LaPtO3 (C2/m) by HSE06 hybrid DFT → calculated bandgap energy 2.47 eV
In2Si2O7 (indium disilicate) (P4_12_12) by a fit to the RPA's screening (on r²SCAN's bands) → range-separation parameter μ 1.44 Å⁻¹
Ni3Sb (P6_3/mmc) by MACE-MPA-0 (machine-learned potential) → G_H 55.46 GPa, Young's modulus (Voigt–Reuss–Hill average) 148.8 GPa, second-order elastic constant C11 241.4 GPa, second-order elastic constant C12 113.7 GPa, second-order elastic constant C13 116.2 GPa, second-order elastic constant C33 236.8 GPa
2H-MoTe2 (P63/mmc) by r²SCAN+rVV10 → mean CLTE (100 K) 6.7 ×10⁻⁶ K⁻¹, mean CLTE (200 K) 8.1 ×10⁻⁶ K⁻¹, mean CLTE (300 K) 8.5 ×10⁻⁶ K⁻¹, mean CLTE (400 K) 8.6 ×10⁻⁶ K⁻¹, mean CLTE (500 K) 8.7 ×10⁻⁶ K⁻¹, mean CLTE (700 K) 8.8 ×10⁻⁶ K⁻¹
BaCo2Ga9 (P6/mmm), neutral H interstitial, 24-atom cell, from the pure elements by MACE-MPA-0 (machine-learned potential) → E_form 0.32 eV
MnAl2I6Cl2 (C2/m) by HSE06 hybrid DFT → calculated direct band gap 3.96 eV, calculated band gap in the presence of spin-orbit coupling 3.82 eV
LiZn4As3 (R-3m) by r2SCAN meta-GGA → ab-plane hole mass 0.43 m0, hole mass parallel to the c-axis 1.3 m0
Cu2HgSiTe4 (I-4), temperature: 300 by r2SCAN meta-GGA → lattice thermal conductivity along the most conductive direction at 300 K (BTE, r2SCAN) 1.89 W m⁻¹ K⁻¹, κ_L (avg., isotopically pure, 300 K, r2SCAN-BTE) 1.83 W m⁻¹ K⁻¹, four-phonon contribution to the total scattering rate of heat-carrying phonons at 300 K (BTE, r2SCAN) 19.7 %, cutoff MFP giving half of the total lattice thermal conductivity at 300 K by the BTE with the r2SCAN meta-GGA 86.1 nm, κ_lat along the a axis at 300 K from the phonon Boltzmann equation in r2SCAN 1.89 W m⁻¹ K⁻¹, b-axis κ_l at T = 300 K obtained by solving the BTE with the r²SCAN functional 1.89 W m⁻¹ K⁻¹
AlGa2Ge (P4/mmm) by PET-OMAD-S (machine-learned potential) (remark: without LO-TO splitting) → top zone-centre optical mode 204 1/cm
Cu2GaBS4 (I-4) by r2SCAN meta-GGA → V/N 16.2 A^3/atom
Sr3Rh2Sb4 (C2/m) by r²SCAN+rVV10 → rhodium 4d occupation number per atom 8.6, rhodium 4d band centre (filled states only, Fermi level at zero) -2.57 eV, antimony 5s occupation number per atom 1.7, antimony 5s band centre (filled states only, Fermi level at zero) -9.72 eV, antimony 5p occupation number per atom 3.9, antimony 5p band centre (filled states only, Fermi level at zero) -3.02 eV
ordered CdS0.5Se0.5 (Cm) by PET-OMat-S (machine-learned potential) → V/N 28.0 A^3/atom
cubic ZrB12 (111)/trigonal SrMg2Sb2 (0001) by r²SCAN+rVV10 → shortest nearest-neighbour distance across the interface 2.30 Å
ordered Ba2AsBr0.75Cl0.25 (R-3m), neutral vacant Br site, Br-rich by r²SCAN+rVV10 → E_f (unrelaxed) 4.33 eV, variation of the total magnetic moment 1 μ_B
Zn3Sn2Se2Te3 (C2/m) by PET-OMat-S (machine-learned potential) (remark: without LO-TO splitting) → top zone-centre optical mode 228 1/cm
Sn2Ge (Cc) by r2SCAN meta-GGA → calculated bandgap energy 0.00 eV
1T-platinum ditelluride, Pt-site Ni, 1 in 9 by HSE06 hybrid DFT → near-Fermi-level density of states (DOS, window half-width ≈ 0.4 eV) 0.303 states/eV per atom
wolframite-type nickel molybdate by r²SCAN+U → slope of ω(P) for the highest-energy phonon 3.2 cm-1/GPa, mode Grüneisen parameter γ(ω_max) 0.62, minimum mode Grüneisen parameter for frequencies at or above 50 cm-1 -0.34, elastic bulk modulus 165 GPa
Ti3Sb (Cmcm) by r2SCAN meta-GGA → Fermi-level DOS including spin-orbit effects 0.65 per eV per atom
GaVF3 (Pm-3m) by r²SCAN+U → pressure derivative of the band gap -28.2 meV/GPa, calculated bandgap volume deformation potential α_V 2.27 eV, calculated derivative of the smallest direct gap with respect to ln V 2.27 eV, log-log slope of magnetic moment versus volume 0.10, modulus of hydrostatic compression 80.3 GPa
Sc8CAs3S3 (R-3m) by r2SCAN meta-GGA → EFG tensor eigenvalue V_zz for C -0.12 ×10²¹ V/m², asymmetry parameter η of the C EFG tensor 0.00, EFG tensor eigenvalue V_zz for As 1.68 ×10²¹ V/m², asymmetry parameter η of the As EFG tensor 0.90, As quadrupolar coupling magnitude 12.7 MHz, highest NQR transition frequency for As 7.13 MHz
FePd3Zn2 (P4/mmm) by r2SCAN meta-GGA → mean net atomic charge of Fe from Bader analysis 0.65 e, mean net atomic charge of Pd from Bader analysis -0.52 e, mean net atomic charge of Zn from Bader analysis 0.45 e
ordered In0.5Ga0.5S (I4/mcm) by sX-LDA → calculated bandgap energy 0.00 eV
Cu2CdSnSe3S (Cm) by r²SCAN + spin-orbit coupling (remark: The undoped crystal's own electrons and holes change the coefficient by 10 μV/K or more up to 10¹⁹ per cm³ at 300 K, up to 10²⁰ at 600 K and up to 10²⁰ at 900 K, and the second set's often at heavier doping and lower temperature too. Those values, of which some even have their sign reversed, hang on the gap, and on giving electrons and holes the same relaxation time. r2SCAN usually makes a gap too narrow. HSE06 gives these bands a gap of 0.71 eV) → intrinsic Seebeck coefficient at 300 K -100 μV K⁻¹, intrinsic Seebeck coefficient at 600 K -67 μV K⁻¹, intrinsic Seebeck coefficient at 900 K -55 μV K⁻¹